[r2SCAN] Ta3V3Rh2 in R32 (remark: metallic, and in good metals electrons carry most of the heat): K/G = 2.07, vl = 5.58 km s⁻¹, transverse sound velocity = 3.02 km s⁻¹, mean acoustic wave velocity = 3.37 km s⁻¹, Debye temp. = 405 K, minimum phonon thermal conductivity = 1.1 W/(m·K)
[r2SCAN] Hf1 Mg1 N4 Zr2 in P2/m, monoclinic: mean atoms-in-molecules (AIM) basin volume for Mg = 4.8 Å³, mean atoms-in-molecules (AIM) basin volume for Hf = 10.8 Å³, mean atoms-in-molecules (AIM) basin volume for Zr = 11.2 Å³, mean atoms-in-molecules (AIM) basin volume for N = 13.7 Å³
[r2SCAN] (010) Cl4 Mg1 Na2 surface in Pbam, orthorhombic, top layer Na, then Cl, from the bulk band edges: surface electron affinity (EA) = 1.9 eV
[r2SCAN+rVV10] As1 La1 Sb1 Y1 in R3m, rhombohedral (remark: metallic, and in good metals electrons carry most of the heat): K/G = 1.64, vl = 4.55 km s⁻¹, transverse sound velocity = 2.64 km s⁻¹, mean acoustic wave velocity = 2.93 km s⁻¹, Debye temp. = 282 K, minimum phonon thermal conductivity = 0.57 W/(m·K)
[r2SCAN] Ge4 Nb3 Y2 in P2_1/c, monoclinic: mean Bader effective charge QB of Y = 1.56 e, mean Bader effective charge QB of Nb = 0.76 e, mean Bader effective charge QB of Ge = -1.35 e
[r2SCAN+rVV10] RuAl(110) on Mo2N(101) (anti-anatase structure) (remark: the interface didn't stay intact): vertical distance across the interface = 1.46 Å
[PET-MAD-S 1.6 (machine-learned potential)] Cd1 Hg2 S4 Zn1 in Pm, monoclinic, superlattice with a 2 + 2 repeat: ΔEf = -0.6 eV atom⁻¹
[r2SCAN] Cu1 H2 Ti2 in I4/mmm, tetragonal: G = 33.1 GPa, E-modulus = 92.2 GPa, lateral contraction ratio ν = 0.39, calculated density = 5.36 g/cm3, bulk modulus −V(∂P/∂V) = 144 GPa, elastic anisotropy index Aᵁ = 4.2
[r2SCAN] Cu1 Mn1 Pt6 in Fm-3m, cubic: DOS at the Fermi level = 0.83 per eV per atom
[r2SCAN+rVV10] NaH2PO2 in C2/m: interlayer spacing in the crystal = 4.69 Å, closest interlayer contact distance = 2.44 Å
[r2SCAN+rVV10] C1 Se3 Te3 Y8 in R-3m, rhombohedral: EF-referenced center of mass of the occupied Te 5p partial DOS = -4.17 eV, n(Se 4p) per atom summed over filled states = 4.5, EF-referenced center of mass of the occupied Se 4p partial DOS = -5.11 eV
[r2SCAN] ZrPd15Sn4 in P4/mmm: reflectance (λ = 450 nm) = 60 %, reflectance (λ = 550 nm) = 65 %, reflectance (λ = 633 nm) = 65 %, reflectance (λ = 650 nm) = 65 %
[r2SCAN+rVV10] Cl8 Cu3 Np1 in P-1, triclinic: V/N = 22 A^3/atom
[PBEsol] In2 P1 Sb1 in P3m1, trigonal: ΔEf = -0.1 eV atom⁻¹
[HSE06+BSE] Mg2 O3 Zn1 in I4/mmm, tetragonal, pressure: 4 GPa: refractive index at 589 nm including excitonic effects = 1.892
[r2SCAN+rVV10 with HSE06 band edges] Cd2 Hg1 S3 in Cmc2_1, orthorhombic, La substitutional on Hg, at the defect's most favorable μ limit: energy of formation for net charge +1 with the electron chemical potential at the VBM = 0.03 eV, energy of formation for net charge 0 with the electron chemical potential at the VBM = 1.63 eV, energy of formation for net charge -1 with the electron chemical potential at the VBM = 4.03 eV
[r2SCAN] Cd2 Cu1 In1 S4 in I-42m, tetragonal: highest infrared-active longitudinal optical mode frequency = 322 cm-1
[r2SCAN] In12 Ir7 Sr2 in P-6, hexagonal: mean Bader effective charge QB of Sr = 1.42 e, mean Bader effective charge QB of Ir = -1.35 e, mean Bader effective charge QB of In = 0.55 e
[LDA] GaAl4PAs4 in Imm2, at 6 GPa: V/N = 20 A^3/atom
[r2SCAN with HSE06 band edges] Ca1 Nb2 O4 in Pbcm, orthorhombic, O-site vacancy, Wyckoff 4d, x = 0.49, y = 0.64, z = 0.25: transition level ε(0/-1) measured from the VBM = 1.41 eV, transition level ε(0/-1) measured down from the CBM = 0.68 eV, transition level ε(-1/-2) measured from the VBM = 1.95 eV, transition level ε(-1/-2) measured down from the CBM = 0.13 eV
[PBEsol] Co2 Fe4 Ni1 Pd1 in P4mm, tetragonal, pressure: 2 GPa: V/N = 11 A^3/atom
[r2SCAN] Y2Ru5B4 in Fmmm: unscreened Drude ħω_p = 3.24 eV, minimum unscreened plasma energy over polarizations = 2.71 eV, lowest bulk plasmon energy = 19.66 eV, solar absorptance αs (opaque) = 43 %, visible light transmittance of a 10 nm film = 34 %, bandwidth of hyperbolic dispersion = 0.00 eV
[r2SCAN] Al2 Eu1 Ga2 in I4/mmm, tetragonal: DOS at the Fermi level = 0.29 per eV per atom
[r2SCAN] Ba2 Ge3 Sn1 Zn4 in P-4m2, tetragonal: principal EFG component Vzz at the Ba site = 4.25 ×10²¹ V/m², EFG asymmetry (Ba) = 0.15, Ba quadrupolar coupling constant CQ (absolute value) = 24.3 MHz, highest ν_NQR(Ba) = 12.2 MHz, principal EFG component Vzz at the Sn site = -20.8 ×10²¹ V/m², EFG asymmetry (Sn) = 0.00
[r2SCAN] Ca5PdO6 in C2/m: ΔEf = -2.7 eV atom⁻¹
[r2SCAN] Cu1 Fe1 Pt6 in I4/mmm, tetragonal (remark: doubtful: it includes the strain energy of another functional's geometry): ΔEf = -0.2 eV atom⁻¹
[r2SCAN] Cd3 Ni2 Si1 in Fd-3m, cubic: V/N = 15 A^3/atom
[r2SCAN] Al2 Ca1 Ga1 Zn1 in I4mm, tetragonal: ρλ along the worst axis = 64.4 ×10⁻¹⁶ Ω m²
[r2SCAN+rVV10] cubic GaP(110) deposited on orthorhombic BaCO3(001), lattice match 2: W_sep = 0.281 J m-2, shortest interatomic distance across the interface = 3.28 Å, interface dipole = 0.455 eV
[r2SCAN+rVV10 with HSE06 band edges] triclinic In4Sn3O12(001) contacted by orthorhombic FeAl6(001) (remark: this method failed a lab check: a barrier's change between two metals on one substrate): ΦBn = -0.90 eV, ΦBp = 3.68 eV
[HSE06] (110) Ge2 Ru1 W1 surface in Fm-3m, cubic, 8.6 Å thick film (remark: doubtful: it includes the strain energy of another functional's geometry): surface energy = 1.1 J m-2
[r2SCAN] Ca2 Sn4 Y3 in P2_1/c, monoclinic: volume magnetization μ0M = 0.041 T, spin polarization at the Fermi level = 47 %